{"compound": "Mg2ScPd", "space_group": "Cmcm", "system": "Ti substituting for Sc, 1 in 6", "method": "DFT (PBEsol)", "substitution energy [eV]": 1.14}
{"compound": "M-type LuTaO4", "space_group": "C2/c, No. 15", "system": "iridium on the lutetium site, 1/4 substitution", "method": "DFT (PBEsol)", "substitution energy [eV]": 10.19}
{"compound": "Zr2TaRh", "space_group": "P4/mmm, No. 123", "system": "tin on the tantalum site, 1/8 substitution", "method": "DFT (r2SCAN)", "substitution energy [eV]": -1.00}
{"compound": "luzonite (Cu3AsS4)", "system": "silicon on the arsenic site, 1/4 substitution", "method": "DFT-LDA", "remark": "doubtful: it includes the strain energy of another functional's geometry", "substitution energy [eV]": -2.22}
{"compound": "Ti2MoGe2Si4", "space_group": "C222, No. 21", "system": "tin on the germanium site, 1/8 substitution", "method": "DFT (r2SCAN)", "substitution energy [eV]": 1.10}
{"compound": "Mg2YSi2", "space_group": "P2/m, No. 10", "system": "antimony on the silicon site, 1/12 substitution", "method": "hybrid DFT (HSE06)", "remark": "doubtful: it includes the strain energy of another functional's geometry", "substitution energy [eV]": 0.29}
{"compound": "AgAl5", "space_group": "P4/mmm, No. 123", "system": "cadmium on the aluminum site (site 1 of 3), 1/20 substitution", "method": "MACE-MPA-0 (machine-learned potential)", "substitution energy [eV]": 0.57}
{"compound": "Sr8RhAu2", "space_group": "C2/m, No. 12", "system": "copper on the gold site, 1/6 substitution", "method": "hybrid DFT (HSE06)", "substitution energy [eV]": 1.60}